Simulation summary

With r2SCAN, we obtain for WMo2Fe (Cmmm) a Fermi-level density of states of 0.51 per eV per atom. With r2SCAN, we obtain for NdMgSi2 (I41/amd) a Fermi-level density of states of 0.24 per eV per atom. Calculations on RbCoOs2O8 (C2/m) with r2SCAN+U yield a Fermi-level density of states of 0.35 per eV per atom. Calculations on Ni9GaAs2 (P4/mmm) with r2SCAN yield a Fermi-level density of states of 0.46 per eV per atom. Calculations on Zr3MnIr2 (Cmmm) with r2SCAN yield a Fermi-level density of states of 0.84 per eV per atom. Calculations on AuSbPo (C2/c) with r2SCAN+rVV10 yield a Fermi-level density of states of 0.048 per eV per atom. With r2SCAN, we obtain for Ba5RhAu (C2/c) a Fermi-level density of states of 0.53 per eV per atom. With r2SCAN, we obtain for ordered W0.5Mo0.5Cr (Fm-3m) a Fermi-level density of states of 0.48 per eV per atom. Calculations on ordered HfGe0.5Si0.5 (P2_1/m) with r2SCAN yield a Fermi-level density of states of 0.18 per eV per atom. Calculations on Fe4Pt5Al (P4/mmm) with r2SCAN yield a Fermi-level density of states of 0.50 per eV per atom. Calculations on Sr2PtBr (P21/m) with r2SCAN+rVV10 yield a Fermi-level density of states of 0.38 per eV per atom. With r2SCAN, we obtain for LaMg4Ge2 (P4_2/mnm) a Fermi-level density of states of 0.29 per eV per atom. With r2SCAN, we obtain for Mg3Ga3Sn (P6_3/m) a Fermi-level density of states of 0.39 per eV per atom. Calculations on TiPdPt (Pnma) with r2SCAN yield a Fermi-level density of states of 0.56 per eV per atom. With r2SCAN, we obtain for CoRuIr3 (C2/m) a Fermi-level density of states of 0.87 per eV per atom. With r2SCAN, we obtain for LaSc3 (Imm2) a Fermi-level density of states of 1.45 per eV per atom. Calculations on Ba2Rh5Ga4 (Fmmm) with r2SCAN yield a Fermi-level density of states of 0.45 per eV per atom. Calculations on Au4GaAl (P21/c) with r2SCAN yield a Fermi-level density of states of 0.29 per eV per atom. With r2SCAN, we obtain for V2FeGe (P21/m) a Fermi-level density of states of 0.51 per eV per atom. With r2SCAN, we obtain for TiTa3Ru4 (Pmmm) a Fermi-level density of states of 0.86 per eV per atom. With r2SCAN, we obtain for TiMnPt6 (P63/mmc) a Fermi-level density of states of 0.80 per eV per atom. With r2SCAN, we obtain for cubic Laves phase EuAl2 a Fermi-level density of states of 0.75 per eV per atom. With r2SCAN, we obtain for YPd4Au2 (I4/mmm) a Fermi-level density of states of 0.33 per eV per atom. With r2SCAN, we obtain for Tb2Al3Ge4 (Cmce) a Fermi-level density of states of 0.23 per eV per atom. With r2SCAN, we obtain for Zr4AlC2 (Cmcm) a Fermi-level density of states of 0.45 per eV per atom. Calculations on Ni3Ir13 (Amm2) with r2SCAN yield a Fermi-level density of states of 1.09 per eV per atom. With r2SCAN, we obtain for Hf2TiIrAu2Al3 (Amm2) a Fermi-level density of states of 0.49 per eV per atom. Calculations on Y3P2Te (P6_3/mmc) with r2SCAN+rVV10 yield a Fermi-level density of states of 0.23 per eV per atom. With r2SCAN+rVV10, we obtain for Y5Te5S2 (C2/m) a Fermi-level density of states of 0.16 per eV per atom. Calculations on Sc5MgIn3 (P6_3/mcm) with r2SCAN yield a Fermi-level density of states of 0.49 per eV per atom. Calculations on Y4Ru2Zn (R-3m) with r2SCAN yield a Fermi-level density of states of 0.63 per eV per atom. Calculations on Ir3Cu (R-3m) with r2SCAN yield a Fermi-level density of states of 0.71 per eV per atom.